Simulation summary

MgCd2Se3 (P63mc) by OFR2 → volume of the conventional unit cell (12 atoms) 329.0 Å³
LiCa2CuSb4 (P-4m2) by r2SCAN+rVV10 → unit cell volume 193.0 Å³, number of formula units Z 1
Cu₂O (Fd3̄m, cubic) by r2SCAN+rVV10 → unit cell volume 581.8 Å³, number of atoms in the cell 24
Ge5Te6 (R-3m) by rev-vdW-DF2 → cell volume V (hexagonal axes) 904.2 Å³, number of atoms in the cell 33, volume per atom 27.40 Å³
PdCuSnBi (Pmm2, orthorhombic) by PBE → unit-cell volume (Z = 2) 172.3 Å³
L21 Co₂MnGe by r2SCAN → unit cell volume 183.8 Å³, number of atoms in the cell 16, volume per atom 11.49 Å³
Rb₂Bi₂Al₂O₇ (P3̄m1, trigonal) by SevenNet-0 (machine-learned potential) → volume of the conventional unit cell (13 atoms) 255.9 Å³
Ca2PbTiO6 (P21/c) by r2SCAN → cell volume V 247.0 Å³, number of atoms in the cell 20
Rb₂LiCoCl₆ (P3̄m1, trigonal) by HSE06 → unit-cell volume 257.6 Å³, number of formula units Z 1
K2CaHfS4 (P2/m) by PBEsol → unit cell volume 190.8 Å³, number of atoms in the cell 8
O′3-Na₃Ni₂SbO₆ by r2SCAN → cell volume 258.5 Å³, number of atoms in the cell 24
SnVO₂ (Pc, monoclinic) by r2SCAN+U+rVV10 → unit cell volume 946.6 Å³, number of atoms in the cell 64, volume per atom 14.79 Å³